compound  space group  case  theory  result
Al5 Ga1 Pd3 Ru3  Cmm2, #35  -  PET-OMAD-S (machine-learned potential)  ΔEf -0.80 eV atom⁻¹
Ca₂Ga₂O₅(010) with a NaMgF₃(001) overlayer  -  -  r²SCAN+rVV10  W_sep 1.68 J m⁻²; closest atomic contact across the interface 1.94 Å; interfacial dipole -0.527 eV
Cd1 Te2 Zn1  I4̄2d, #122  In replacing Cd (In(Cd))  r²SCAN+rVV10 with HSE06 band edges  number of unpaired electrons per defect of charge +1 0.00; number of unpaired electrons per defect of charge 0 1; number of unpaired electrons per defect of charge -1 0.00
Ag1 Br6 Mn2 Tl1  C2/c, #15  -  r²SCAN+U+rVV10  EFG tensor eigenvalue Vzz for Tl -7.30 ×10²¹ V/m²; EFG asymmetry parameter η at the Tl site 0.12; EFG tensor eigenvalue Vzz for Ag -8.28 ×10²¹ V/m²; EFG asymmetry parameter η at the Ag site 0.01; EFG tensor eigenvalue Vzz for Mn 1.19 ×10²¹ V/m²; EFG asymmetry parameter η at the Mn site 0.84